First-principles data

* monoclinic Co2SbTe2Se (space group P2_1/c, no. 14): r2SCAN mass per unit volume 7.79 g/cm³, energy above the convex hull of competing phases 31 meV atom⁻¹, E_coh per atom 3.38 eV per atom, total DOS at the Fermi energy 0.28 per eV per atom
* non-crystalline In20Ge14Se50S16: r2SCAN+rVV10 (remark: a learned potential made the glass) dens. 4.55 g/cm³
* glaserite-type thallous molybdate: r2SCAN (remark: elastically unstable) mass per unit volume 6.83 g/cm³
* ZnAl2SiN4 (space group Pnma): r2SCAN mass per unit volume 4.02 g/cm³, E_coh per atom 5.34 eV per atom
* monoclinic thorium tantalum oxide (ThTa2O7) (space group C2/m, no. 12): r2SCAN mass per unit volume 9.37 g/cm³, energy above the convex hull of competing phases -18 meV atom⁻¹, E_coh per atom 7.61 eV per atom
* cubic strontium iron zirconium oxide (Sr2FeZrO6) (space group Fm-3m, no. 225): r2SCAN+U mass per unit volume 5.45 g/cm³
* Hf6PtC4 (space group Cmcm): r2SCAN mass per unit volume 13.61 g/cm³, energy above the convex hull of competing phases -1 meV atom⁻¹, E_coh per atom 7.81 eV per atom, total DOS at the Fermi energy 0.25 per eV per atom
* tetragonal lithium thallium calcium oxide (LiTlCa2O4) (space group I4/mmm, no. 139): r2SCAN+rVV10 mass per unit volume 5.74 g/cm³, energy above the convex hull of competing phases 14 meV atom⁻¹, E_coh per atom 4.76 eV per atom
* BaPd3Si5 (space group C2/m): r2SCAN mass per unit volume 5.68 g/cm³, energy above the convex hull of competing phases 45 meV atom⁻¹, E_coh per atom 4.68 eV per atom, total DOS at the Fermi energy 0.20 per eV per atom
* a-Zr67Ni26Al7: r2SCAN (remark: a learned potential made the glass) dens. 6.76 g/cm³
* tetragonal NaLiCa4Sb2O2 (space group P-4m2, no. 115): r2SCAN+rVV10 mass per unit volume 3.56 g/cm³, energy above the convex hull of competing phases 94 meV atom⁻¹, E_coh per atom 4.14 eV per atom
* Fe7Ni (space group Fm-3m): r2SCAN (remark: not the ground state) mass per unit volume 7.842 g/cm³, mean nearest-neighbor separation 2.563 Å, lattice constant a 7.248 Å, Ni-site bond length averaged over the 12 nearest neighbours 2.563 Å